{"compound": "Ba2Zn2B6O13", "space_group": "P-1", "method": "r2SCAN", "r2SCAN band gap without spin-orbit coupling [eV]": 4.72}
{"compound": "C14H20N2NaO2P", "space_group": "No. 9", "method": "r2SCAN", "r2SCAN band gap without spin-orbit coupling [eV]": 3.25}
{"compound": "PbY2CdO6", "space_group": "R3", "method": "r2SCAN", "r2SCAN band gap without spin-orbit coupling [eV]": 1.97}
{"compound": "TlRbSiS3", "space_group": "No. 12", "method": "r2SCAN", "r2SCAN band gap without spin-orbit coupling [eV]": 2.71}